DFT results

Calculations on HfSn4Se10 [No. 164] (+1.5% (0001) biaxial strain, out-of-plane dimension fixed) with HSE06@PBE yield a theoretical band gap of 1.21 eV.

Calculations on the 155Gd Mössbauer spectrum of Gd2YMg3RhIr2 [No. 38] with r2SCAN yield a Gd isomer shift relative to the SmPd3 source of 0.13 mm/s, a Gd quadrupole coupling constant of 2.87 mm/s, a main component V_zz of the EFG tensor at Gd of 6.51 ×10²¹ V/m² and an EFG asymmetry parameter η at the Gd site of 0.63.

With r2SCAN, we obtain for V14WMo [No. 65] a volume of 13.7 Å³/atom.

Calculations on Mg3Pd3Ga [R-3m] with r2SCAN yield a Pd 4d contribution to N(E_F) in states per eV per Pd atom of 0.20, a Ga 4s contribution to N(E_F) in states per eV per Ga atom of 0.18 and a Ga 4p contribution to N(E_F) in states per eV per Ga atom of 0.57.

With r²SCAN+rVV10, we obtain for single-layer h-BN in contact with W(110) an unrelaxed interfacial cleavage energy of 1.886 J m-2, a contact work function of 5.077 eV and a vacuum level (VL) shift due to the added sheet of -1.255 eV.

Calculations on LaC2IO6 [No. 15] with r2SCAN yield a hole effective mass along [100] of 5.9 m_e, a m_h* (∥ b) of 6.8 m_e and a hole effective mass perpendicular to the ab plane of 16 m_e.

Calculations on CaCd2ZnSe4 [No. 160] (at a pressure of 1 GPa) with PBEsol (remark: without LO-TO splitting) yield a highest Γ-point phonon frequency of 261 1/cm.

Calculations on V2MoZn [No. 65] with r2SCAN (remark: With all its spins parallel, the crystal lies 34 meV per spin above this order in r2SCAN, which is far less than in the model. So its spins don't follow the model, and none of these values can be relied on) yield a ⟨μ_spin(V)⟩ including induced moments of 1.36 μB.

Calculations on Hf4AlN2 [No. 63] with r2SCAN (remark: metallic, and in good metals electrons carry most of the heat) yield a bulk-to-shear modulus ratio of 1.74, a longitudinal wave velocity of 5.20 km/s, a sound velocity v_T (shear mode) of 2.96 km/s, a mean sound speed of 3.29 km/s, a Θ_D of 396 K and a minimum phonon thermal conductivity of 1.0 W/(m·K).

With r2SCAN, we obtain for Pt2In3 [No. 164] an electrical resistivity at 300 K of 9.1 micro-ohm cm.

Calculations on Y4CoRh3 [No. 123] with r²SCAN with spin–orbit coupling yield a Co orbital magnetic moment (spin quantization axis along c) of 0.051 μB and a Co orbital moment for magnetization along the a axis of 0.054 μB.

With HSE06, we obtain for LaNi3Ag2 [No. 65] a theoretical band gap of 0.00 eV.

With r²SCAN+rVV10, we obtain for C17H13N3OS [No. 11] an electron band mass of 7.80 m_e.

Calculations on CrPSe2S2 [C2/m] with r²SCAN+rVV10 yield a modulus of rigidity of 19.4 GPa, a modulus of elasticity of 48.1 GPa, a transverse contraction ratio of 0.24, a ρ_calc of 3.85 g/cc, a bulk modulus B of 25.5 GPa and a Ranganathan–Ostoja-Starzewski anisotropy index of 3.6.

Calculations on BiPaV2O8 [No. 119] with r2SCAN yield a Pa 5f orbital occupancy per atom of 1.5, a protactinium 5f band centre (filled states only, Fermi level at zero) of -4.19 eV, a V 3d orbital occupancy per atom of 3.0, a vanadium 3d band centre (filled states only, Fermi level at zero) of -4.98 eV, an O 2p orbital occupancy per atom of 4.8 and an oxygen 2p band centre (filled states only, Fermi level at zero) of -5.28 eV.

Calculations on Ca2GeSe3 [No. 71] with r²SCAN+rVV10 yield a modulus of rigidity of 36.3 GPa, a modulus of elasticity of 89.7 GPa, a transverse contraction ratio of 0.24, a ρ_calc of 4.36 g/cc, a bulk modulus B of 56.7 GPa and a Ranganathan–Ostoja-Starzewski anisotropy index of 0.89.

Calculations on Sr2GeTeSe5 [No. 36] with r²SCAN+rVV10 yield a Bader volume averaged over Sr sites of 19.9 Å^3, a Bader volume averaged over Ge sites of 17.5 Å^3, a Bader volume averaged over Te sites of 27.3 Å^3 and a Bader volume averaged over Se sites of 33.1 Å^3.

Calculations on C9H4OF4 [No. 1] with r²SCAN+rVV10 yield a mean Bader charge on carbon atoms of 0.38 e, a mean Bader charge on oxygen atoms of -1.15 e and a mean Bader charge on fluorine atoms of -0.67 e.

With HSE06, we obtain for an interstitial H atom (H_i) in Cu2Al2TeSe3 [No. 5] a trap level E_t − E_v (1+/1-) of 0.74 eV and a trap depth E_c − E_t (1+/1-) of 1.35 eV.

Calculations on KNa2CeI6 [No. 146] with r²SCAN+U yield a net spin moment of 0.10 μB/atom.

With r²SCAN+U, we obtain for the (110) Ca2BiFeO6 surface [No. 12] (terminated by a half layer of Bi, with O beneath, from the bulk band edges) a conduction band minimum below the vacuum level of 3.17 eV.

With r²SCAN+rVV10, we obtain for a-(HfO2)0.707(TiO2)0.207(La2O3)0.087 (remark: a learned potential made the glass) a Cahill-Pohl minimum thermal conductivity at 300 K of 0.89 W/(m·K), a glass-limit thermal conductivity from Cahill's formula for T ≫ Θ_D of 0.98 W/(m·K), a longitudinal acoustic (LA) sound velocity v_LA of 4.75 km/s and a shear sound velocity of 2.47 km/s.

With r2SCAN, we obtain for La3AlCrS7 [No. 4] (at T = 300 K) a frequency at 50% cumulative lattice thermal conductivity for 100 nm grains of 33 1/cm and a frequency at 90% cumulative lattice thermal conductivity for 100 nm grains of 103 1/cm.

Calculations on Zr3Ge3N8 [No. 166] with PET-MAD-S 1.6 (machine-learned potential) (remark: without LO-TO splitting) yield a highest Γ-point phonon frequency of 868 1/cm.